Simulation summary

Within the Bethe-Salpeter equation (on r2SCAN's bands), Na3O(N3) (space group R-3m, #166) is found to have a S1 exciton binding energy (BSE) of 1.315 eV, a splitting between the lowest singlet and the lowest bright exciton of 142 meV, a total oscillator strength f_tot of the first bright exciton of 0.74 per nm³, a polarization-maximized oscillator strength of the lowest bright excitonic transition of 2.2 per nm³ and an exciton singlet–triplet splitting of 1095.3 meV.
Cs2MnPdCl6 (space group P4/mmm, #123) was studied in r2SCAN+U+rVV10, where its largest atom-resolved magnetic moment equals 4.44 Bohr magnetons, its saturation magnetization equals 0.00 T, its abs(P(EF)) equals 0.0 % and its FM stabilisation energy against the most favourable competing order equals -31 meV per magnetic atom.